Calculated properties

Crystal; Space group; Functional; Remark; Result
pyrite-type palladium diarsenide; -; r2SCAN + SOC; The undoped crystal's own electrons and holes change the coefficient by 10 μV/K or more up to 10²¹ per cm³ at 300 K, up to 10²¹ at 600 K and up to 10²¹ at 900 K, and the second set's often at heavier doping and lower temperature too. Those values hang on the overlap, and on giving electrons and holes the same relaxation time. r2SCAN can close a real gap. HSE06 gives these bands no gap; "undoped conductivity over relaxation time (300 K) 78 ×10¹⁸ per Ω m s; undoped conductivity over relaxation time (600 K) 86 ×10¹⁸ per Ω m s; undoped conductivity over relaxation time (900 K) 99 ×10¹⁸ per Ω m s"
Ba4VN4; P-1; r2SCAN + SOC; The undoped crystal's own electrons and holes change the coefficient by 10 μV/K or more up to 10¹⁹ per cm³ at 300 K, up to 10²⁰ at 600 K and up to 10²⁰ at 900 K, and the second set's often at heavier doping and lower temperature too. Those values, of which some even have their sign reversed, hang on the gap, and on giving electrons and holes the same relaxation time. r2SCAN usually makes a gap too narrow. HSE06 gives these bands a gap of 0.36 eV; "undoped conductivity over relaxation time (300 K) 0.17 ×10¹⁸ per Ω m s; undoped conductivity over relaxation time (600 K) 1.7 ×10¹⁸ per Ω m s; undoped conductivity over relaxation time (900 K) 4.3 ×10¹⁸ per Ω m s"
Bi2ZnO4; C2/m; r2SCAN + SOC; -; "undoped conductivity over relaxation time (best conducting, 900 K) 6.6e-05 ×10¹⁸ per Ω m s; undoped conductivity over relaxation time (second, 900 K) 3.7e-05 ×10¹⁸ per Ω m s; undoped conductivity over relaxation time (third, 900 K) 1.4e-05 ×10¹⁸ per Ω m s"
ordered CuInSe0.5S1.5; C2; HSE06 + SOC; -; "undoped conductivity over relaxation time (600 K) 0.00014 ×10¹⁸ per Ω m s; undoped conductivity over relaxation time (900 K) 0.0090 ×10¹⁸ per Ω m s"
3R-MoSeS; R3m; r2SCAN + SOC; The undoped crystal's own electrons and holes change the coefficient by 10 μV/K or more up to 10¹⁸ per cm³ at 900 K, and the second set's often at heavier doping and lower temperature too. Those values hang on the gap, and on giving electrons and holes the same relaxation time. r2SCAN usually makes a gap too narrow. HSE06 gives these bands a gap of 1.33 eV; "undoped conductivity over relaxation time (600 K) 0.0010 ×10¹⁸ per Ω m s; undoped conductivity over relaxation time (900 K) 0.040 ×10¹⁸ per Ω m s"